formula  symmetry  theory  net magnetic moment [μB/formula unit]
orthorhombic Sr7Cu4Tc6O21  Fmmm  r2SCAN+U  0.00